Calculated properties

Compound; Symmetry; Theory; Result; experiment
FeGa2TeO8; Cmmm; r²SCAN+U; "hull distance 83 meV/atom; DOS at the Fermi level 0.19 per eV per atom; unrenormalised electronic heat capacity coefficient 5.3 mJ/(mol K²); D_calc 6.05 g/cm³; ΔE_f with SOC -1.595 eV per atom"; -
Ni15RhGe4; P4/mmm, #123; r2SCAN; "hull distance 38 meV/atom; E_coh 4.71 eV per atom; DOS at the Fermi level 0.68 per eV per atom; unrenormalised electronic heat capacity coefficient 32.2 mJ/(mol K²); D_calc 9.49 g/cm³"; -
Sr2Pd3Zn4Al; P-4m2, #115; r2SCAN; "hull distance 75 meV/atom; E_coh 3.04 eV per atom; DOS at the Fermi level 0.41 per eV per atom; unrenormalised electronic heat capacity coefficient 9.7 mJ/(mol K²); D_calc 6.56 g/cm³"; -
Mg6ZnCrO8; P4/mmm, #123; r²SCAN+U; "hull distance 111 meV/atom; DOS at the Fermi level 0.06 per eV per atom; unrenormalised electronic heat capacity coefficient 2.2 mJ/(mol K²); D_calc 4.26 g/cm³"; -
Ni12GaGe3; P4/mmm, #123; r2SCAN; "hull distance 0.0 meV/atom; E_coh 4.65 eV per atom; DOS at the Fermi level 0.55 per eV per atom; unrenormalised electronic heat capacity coefficient 20.6 mJ/(mol K²); D_calc 9.33 g/cm³"; -
TlCu6S4; I4/mmm, #139; r2SCAN; "hull distance 23 meV/atom; E_coh 3.65 eV per atom; DOS at the Fermi level 0.40 per eV per atom; unrenormalised electronic heat capacity coefficient 10.4 mJ/(mol K²); D_calc 6.46 g/cm³; ΔE_f with SOC -0.247 eV per atom"; -
Ca4Pd; Ibam, #72; r2SCAN; "hull distance 47 meV/atom; E_coh 2.78 eV per atom; DOS at the Fermi level 0.75 per eV per atom; unrenormalised electronic heat capacity coefficient 8.85 mJ/(mol K²); D_calc 2.55 g/cm³"; -
MgPd2Pt; Fm-3m, #225; r2SCAN; "hull distance 97 meV/atom; E_coh 4.32 eV per atom; DOS at the Fermi level 0.38 per eV per atom; unrenormalised electronic heat capacity coefficient 3.56 mJ/(mol K²); D_calc 11.63 g/cm³; ΔE_f with SOC -0.425 eV per atom"; -
CoGaGe2; Cmcm, #63; r2SCAN; "hull distance 167 meV/atom; E_coh 3.77 eV per atom; DOS at the Fermi level 0.32 per eV per atom; unrenormalised electronic heat capacity coefficient 3.04 mJ/(mol K²); D_calc 7.65 g/cm³"; -
Nb4RhIr3; Pmmm, #47; r2SCAN; "hull distance 16 meV/atom; E_coh 7.12 eV per atom; DOS at the Fermi level 0.75 per eV per atom; unrenormalised electronic heat capacity coefficient 14.24 mJ/(mol K²); D_calc 13.82 g/cm³; ΔE_f with SOC -0.555 eV per atom"; -
NaV2Se3S; Pm, #6; r2SCAN; "hull distance 14 meV/atom; E_coh 4.07 eV per atom; DOS at the Fermi level 0.11 per eV per atom; unrenormalised electronic heat capacity coefficient 1.75 mJ/(mol K²); D_calc 4.19 g/cm³"; -
YHf3Ir2; Pmc2_1, #26; r2SCAN; "hull distance 22 meV/atom; E_coh 7.05 eV per atom; DOS at the Fermi level 0.80 per eV per atom; unrenormalised electronic heat capacity coefficient 11.34 mJ/(mol K²); D_calc 13.36 g/cm³; ΔE_f with SOC -0.819 eV per atom"; -
NdMnSi2; Cmcm, #63; r2SCAN; "hull distance 0.0 meV/atom; DOS at the Fermi level 0.31 per eV per atom; unrenormalised electronic heat capacity coefficient 2.92 mJ/(mol K²); D_calc 5.72 g/cm³; total moment (4f moments not included) 0.00 μB per formula unit"; -
NiPt3Al; Cmcm; r2SCAN; "hull distance 10 meV/atom; E_coh 5.66 eV per atom; DOS at the Fermi level 0.56 per eV per atom; unrenormalised electronic heat capacity coefficient 6.55 mJ/(mol K²); D_calc 15.98 g/cm³; ΔE_f with SOC -0.575 eV per atom"; -
Na; Im-3m; r2SCAN; "hull distance 0.0 meV/atom; E_coh 1.08 eV per atom; DOS at the Fermi level 0.45 per eV per atom; unrenormalised electronic heat capacity coefficient 1.05 mJ/(mol K²); D_calc 1.01 g/cm³"; cohesive energy = 107 kJ/mol, or 1.11 eV per atom (0 K), Sommerfeld coefficient = 1.38 mJ/(mol K²) (bcc), density = 0.97 g/cm³ (bcc)
Zr4IrBi2; I4/mcm, #140; r2SCAN; "hull distance 0.0 meV/atom; E_coh 5.56 eV per atom; DOS at the Fermi level 0.41 per eV per atom; unrenormalised electronic heat capacity coefficient 6.86 mJ/(mol K²); D_calc 9.61 g/cm³; ΔE_f with SOC -0.614 eV per atom"; -
Fe3Pd8; C2/m, #12; r2SCAN; "hull distance 7 meV/atom; E_coh 4.41 eV per atom; DOS at the Fermi level 0.49 per eV per atom; unrenormalised electronic heat capacity coefficient 12.5 mJ/(mol K²); D_calc 10.73 g/cm³"; -
In3SnBi; C2/m, #12; r²SCAN+rVV10; "hull distance 55 meV/atom; E_coh 2.75 eV per atom; DOS at the Fermi level 0.45 per eV per atom; unrenormalised electronic heat capacity coefficient 5.35 mJ/(mol K²); D_calc 7.94 g/cm³; ΔE_f with SOC 0.036 eV per atom"; -
Mg16GaAl12; Cm; r2SCAN; "hull distance 13 meV/atom; E_coh 2.55 eV per atom; DOS at the Fermi level 0.35 per eV per atom; unrenormalised electronic heat capacity coefficient 23.5 mJ/(mol K²); D_calc 2.29 g/cm³"; -
CrFe2Pt; I4/mmm; r2SCAN; "hull distance 41 meV/atom; E_coh 4.83 eV per atom; DOS at the Fermi level 0.52 per eV per atom; unrenormalised electronic heat capacity coefficient 4.96 mJ/(mol K²); D_calc 11.21 g/cm³; ΔE_f with SOC -0.200 eV per atom"; -
Zr4AgIn; Cmmm, #65; r2SCAN; "hull distance 68 meV/atom; E_coh 4.84 eV per atom; DOS at the Fermi level 0.96 per eV per atom; unrenormalised electronic heat capacity coefficient 13.56 mJ/(mol K²); D_calc 7.46 g/cm³"; -
LaIr4Se8; R-3m, #166; r2SCAN; "hull distance 101 meV/atom; E_coh 4.71 eV per atom; DOS at the Fermi level 0.53 per eV per atom; unrenormalised electronic heat capacity coefficient 16.2 mJ/(mol K²); D_calc 8.29 g/cm³; ΔE_f with SOC -0.662 eV per atom"; -
Ni2Zn2Al; Imma, #74; r2SCAN; "hull distance 62 meV/atom; E_coh 3.51 eV per atom; DOS at the Fermi level 0.38 per eV per atom; unrenormalised electronic heat capacity coefficient 4.50 mJ/(mol K²); D_calc 6.89 g/cm³"; -
Sr3Cu2Ga9; Immm, #71; r2SCAN; "hull distance 75 meV/atom; E_coh 3.15 eV per atom; DOS at the Fermi level 0.27 per eV per atom; unrenormalised electronic heat capacity coefficient 9.0 mJ/(mol K²); D_calc 6.10 g/cm³"; -